| compound | method | remark | result |
|---|---|---|---|
| R-3 Mo3Te4(11-20) on I4/mmm TiAl3(101) | r2SCAN+rVV10 | - | ideal work of separation (W$_{sep}$) 1.87 J/m^2; minimum distance across the interface d$_{min}$ 2.55 Å; contact potential V$_c$ 0.691 eV |
| P63/mmc Ti2AlC(0001) on P42/mnm MoO2(101) | r2SCAN+rVV10 | - | ideal work of separation (W$_{sep}$) 4.14 J/m^2; minimum distance across the interface d$_{min}$ 1.93 Å |
| LaCuO$_3$(01$\bar{1}$2) (R$\bar{3}$c)/Na$_3$AgO$_2$(001) (Ibam) interface | r2SCAN+rVV10 | this method failed a lab check: work of separation | ideal work of separation (W$_{sep}$) 1.56 J/m^2 |
| ZrO2-terminated cubic perovskite-structured BaZrO$_3$(001) covered by Cr(110) | r2SCAN+rVV10 | this method failed a lab check: a work of adhesion's change between two substrates | separation work 1.64 J/m^2; adhesion energy W$_{ad}$ (capped at twice the metal's surface energy) 1.64 J/m^2; equilibrium contact angle 119 ° |
| TaO$_2$(100) (P4$_2$/mnm)/Ni$_2$Si(001) (Pnma) interface | r2SCAN+rVV10 | - | ideal work of separation (W$_{sep}$) 1.77 J/m^2; minimum distance across the interface d$_{min}$ 1.92 Å; contact potential V$_c$ 0.10 eV |
| anti-CdI2-structured Ta$_2$C(01$\bar{1}$1) covered by Zn(0001) | r2SCAN+rVV10 | - | separation work 2.37 J/m^2; adhesion energy W$_{ad}$ (capped at twice the metal's surface energy) 1.15 J/m^2; equilibrium contact angle 0 °; interfacial spacing d 2.09 Å |
| ZnO(10$\bar{1}$0) (P6$_3$mc)/MoTe$_2$(0001) (P6$_3$/mmc) interface | r2SCAN+rVV10 | - | ideal work of separation (W$_{sep}$) 0.54 J/m^2; minimum distance across the interface d$_{min}$ 3.02 Å; interfacial dipole energy 0.51 eV |
| FeNi$_3$(100) (Pm$\bar{3}$m)/ZrGeO$_4$(001) (I4$_1$/a) interface | r2SCAN+rVV10 | this method failed a lab check: work of separation | ideal work of separation (W$_{sep}$) 1.64 J/m^2 |
| MoTe$_2$(001) (P2$_1$/m)/Ta$_4$AlC$_3$(0001) (P6$_3$/mmc) interface | r2SCAN+rVV10 | - | ideal work of separation (W$_{sep}$) 1.75 J/m^2; minimum distance across the interface d$_{min}$ 2.71 Å; contact potential V$_c$ -0.17 eV |
| Pt$_2$Ge$_3$(100) (Pnma)/Sc$_2$O$_2$S(0001) (P6$_3$/mmc) interface | r2SCAN+rVV10 | this method failed a lab check: work of separation | ideal work of separation (W$_{sep}$) 0.97 J/m^2 |
| Pm-3m Sc3InN(100) on Aea2 Si2CN4(100) | r2SCAN+rVV10 | this method failed a lab check: work of separation | ideal work of separation (W$_{sep}$) 2.21 J/m^2 |
| Ta-terminated ε-Fe2N-structured Ta$_2$N(10$\bar{1}$1) covered by Au(111) | r2SCAN+rVV10 | - | separation work 4.14 J/m^2; adhesion energy W$_{ad}$ (capped at twice the metal's surface energy) 2.45 J/m^2; equilibrium contact angle 0 °; interfacial spacing d 1.67 Å |